Computed values

crystal  space group  case  theory  remark  result
Cu2GaAlTe4  I-4  -  r²SCAN+rVV10  -  average atomic basin volume of copper from Bader analysis 16.8 Å³; average atomic basin volume of gallium from Bader analysis 18.1 Å³; average atomic basin volume of aluminum from Bader analysis 8.7 Å³; average atomic basin volume of tellurium from Bader analysis 38.8 Å³
HfPdSi  Pnma  conduction electrons  r²SCAN + SOC  The undoped crystal's own electrons and holes change the coefficient by 10 μV/K or more up to 10²⁰ per cm³ at 300 K, up to 10²⁰ at 600 K and up to 10²¹ at 900 K, and the second set's often at heavier doping and lower temperature too. Those values hang on the overlap, and on giving electrons and holes the same relaxation time. HSE06 gives these bands no gap  absolute Seebeck coefficient S(T = 600 K) at doping level N = 1e+18 cm⁻³ -4 μV/K; absolute Seebeck coefficient S(T = 600 K) at doping level N = 1e+19 cm⁻³ -6 μV/K; absolute Seebeck coefficient S(T = 600 K) at doping level N = 1e+20 cm⁻³ -22 μV/K; absolute Seebeck coefficient S(T = 600 K) at doping level N = 1e+21 cm⁻³ -70 μV/K
Cd3ZnTe2Se2  Pmn21  (1 2 0) surface plane  r²SCAN+rVV10  -  specific surface energy 0.37 J/m²
Ag3Ga2Al6  R-3m  -  r2SCAN  -  distance between the nearest silver and aluminum atoms 2.78 Å; distance between the nearest gallium and aluminum atoms 2.79 Å; shortest Al–Al distance 2.80 Å
Sc2N  P63mc  -  PBEsol  -  density of states within about 0.2 eV of the Fermi energy 0.815 states/eV per atom; Voigt–Reuss–Hill shear modulus 55.24 GPa; Young's modulus E in the Hill approximation 141.0 GPa; single-crystal elastic constant C11 238.7 GPa; single-crystal elastic constant C12 69.91 GPa; single-crystal elastic constant C13 36.09 GPa
SiGe4C  P3m1  at 1.5 GPa  PET-OMat-S (machine-learned potential)  -  atomic volume 18.9 Å³/atom
α-TeVO4  -  -  r²SCAN+rVV10  -  maximum spin magnetic moment on a single atom 0.818 μ_B
Cs3Ca2I2Cl5  I4/mmm  -  r²SCAN+rVV10  -  calculated minimum direct band gap 4.96 eV; calculated band gap in the presence of spin-orbit coupling 4.65 eV
Ba2MgP2  Ibam  at 300 K  r²SCAN+rVV10  -  lattice thermal conductivity 2.2 W/m·K; isotopically pure lattice thermal conductivity 2.2 W/m·K; lattice thermal conductivity κL for 100 nm grains 1.5 W/m·K; phonon thermal diffusivity 1.6 mm²/s; ρc_v 1.31 MJ/(m³ K); heat-capacity-weighted phonon–phonon linewidth in per cent of frequency 2.5
Co2AuSn  P4/mmm  +1% biaxial strain in the (100) plane  PBEsol+SOC  -  density of states within about 0.2 eV of the Fermi energy 0.838 states/eV per atom; maximum spin magnetic moment on a single atom 0.660 μ_B; highest atom-resolved orbital moment mL in absolute value 0.029 μ_B
Ca3HfZr2N6  C2/m  point defect La_{Ca}, site 2a at 0 0 0  HSE06  -  charge-state transition level (+/0) referenced to the VBM 1.41 eV; charge-state transition level (+/0) under the CBM 0.00 eV
TiNbMoAl  P4mm  -  r2SCAN  -  atomic volume 16.4 Å³/atom
SrAl3(BO3)4  R32  -  HSE06  -  calculated VBM–CBM gap 0.31 eV
CsCl-type CoSi  Pm-3m  Mn substituting for Si, 1 in 16  MACE-MPA-0 (machine-learned potential)  -  substitutional energy -0.93 eV
CsCu2TaSe4  Ama2  -  HSE06  -  calculated minimum direct band gap 2.73 eV; calculated band gap in the presence of spin-orbit coupling 2.64 eV
Sr4TiTa3O12  P4/mmm  wavelength: 633, thickness: 10  r²SCAN, for the best-conducting or the mean polarisation  -  Epl of the lowest plasmon mode (best-conducting or average polarization) 2.05 eV
zinc-blende SiGe  -  (V_{Si} + C_{Si}) complex, an ordered alloy  r2SCAN  C_Si–v_Si can rearrange into a lower defect; C_Si(0) can rearrange into a lower defect  E_bind for C_{Si}^{×} + V_{Si}^{•} → (C_{Si}–V_{Si})^{•} (positive = bound) 0.10 eV; E_bind for C_{Si}^{×} + V_{Si}′ → (C_{Si}–V_{Si})′ (positive = bound) 0.13 eV
Ba2Pd6As3  P-62m  -  r2SCAN  -  bare plasma frequency ωpl 2.44 eV; RMS Fermi velocity 4.47 ×10⁵ m/s; ρλ 38.5 ×10⁻¹⁶ Ω m²; ωp,min 2.31 eV; Drude plasma energy (maximum over directions) 2.68 eV; resistivity–mean free path product along the best axis 27.6 ×10⁻¹⁶ Ω m²
LiInGe2O6  C2/c  -  r2SCAN  -  magnitude of CQ(In) 80.5 MHz; highest NQR transition frequency for In 12.9 MHz; Vzz at the Ge nucleus -6.75 ×10²¹ V/m²; ηQ(Ge) 0.46; magnitude of CQ(Ge) 32.0 MHz; highest NQR transition frequency for Ge 5.24 MHz
Tl2MnBr4  P21/m  -  r²SCAN+U+rVV10  -  maximum local spin magnetic moment μ_spin within a sphere 4.38 μ_B
ZrMoN  P4/nmm  -  r2SCAN  -  magnitude of CQ(Mo) 0.592 MHz; highest NQR transition frequency for Mo 0.178 MHz; Vzz at the N nucleus 1.44 ×10²¹ V/m²; ηQ(N) 0.00; magnitude of CQ(N) 0.714 MHz; highest NQR transition frequency for N 0.535 MHz
C7H5N3O  P21/c  -  HSE06  -  calculated VBM–CBM gap 3.48 eV
RbLiThTe3  Cmcm  -  r²SCAN+rVV10  -  ΔE_hull 0.0 meV atom⁻¹; E_coh 4.13 eV per atom; calculated density 5.54 g/cm3; formation energy with SOC -1.407 eV per atom
ScInSe2  R3m  point defect V_{Sc}  r²SCAN+rVV10 with HSE06 band edges  -  charge-state transition level (0/-) referenced to the VBM 0.00 eV; charge-state transition level (0/-) under the CBM 0.39 eV; charge-state transition level (-/2-) referenced to the VBM 0.01 eV; charge-state transition level (-/2-) under the CBM 0.39 eV; charge-state transition level (2-/3-) referenced to the VBM 0.02 eV; charge-state transition level (2-/3-) under the CBM 0.38 eV